YSc2Zr2N5 (C2/m), spin-orbit: if heavy by r2SCAN with the coupling to phonons → r2SCAN electronic specific heat coefficient γ, including any spin-orbit correction 6.70 mJ/(mol K²)